DFT results

CSe$_2$ (space group #136) by DFT-HSE06 (remark: doubtful: it includes the strain energy of another functional's geometry) → relative energy vs. the Pnma polymorph 7.52 meV atom⁻¹
fluorite-type SnO$_2$ (space group #225) by SCAN+rVV10 → relative energy vs. the Pnma polymorph 92.91 meV atom⁻¹